1. Zn4TeSe3 in P-43m, no. 215, Li_Zn: r2SCAN+rVV10 with HSE06 band edges (remark: further charges may be stable) unpaired-electron count n_unp at a net charge of 0 1, unpaired-electron count n_unp at a net charge of -1 0.00
2. triclinic CaSi2O5, V_Ca, Wyckoff position 2i (0.32, 0.96, 0.32): r2SCAN with HSE06 band edges unpaired-electron count n_unp at a net charge of +2 2, unpaired-electron count n_unp at a net charge of 0 0.00, unpaired-electron count n_unp at a net charge of -1 1, unpaired-electron count n_unp at a net charge of -2 0.00
3. manganese aluminum boride (MnAlB) in C2/m, no. 12: r²SCAN K/μ 1.10, longitudinal sound velocity 8.09 km/s, transverse speed of sound 5.19 km/s, mean sound speed 5.70 km/s, Debye temp. 777 K, κ_min 2.2 W/(m K)
4. Sc-Co-Ga compound ScCo4Ga3 in P4/mmm, no. 123: r²SCAN interband ε_2 averaged over 800–2500 nm 21
5. Rh-Ga compound Rh2Ga3 in I4/mmm, no. 139: r²SCAN formation energy per atom -0.55 eV/atom
6. Ta-Au compound Ta4Au in Fmmm, no. 69, (010) plane strained biaxially by -1%: v2-sregTM electronic density of states near the Fermi level (within about 0.2 eV) 0.893 states/eV per atom
7. benzene chromium tricarbonyl in P21/m, no. 11, V_H: HSE06 acceptor level (0/−) above E_v 2.71 eV, acceptor level (0/−) below E_c 1.46 eV
8. Y-Rh-Zn compound Y2RhZn in Amm2, no. 38: r²SCAN interband ε_2 at 0.5 eV 76, interband ε_2 at 0.75 eV 62, interband ε_2 at 1 eV 50, interband ε_2 at 1.25 eV 36, interband ε_2 at 1.5 eV 20, interband ε_2 at 2 eV 16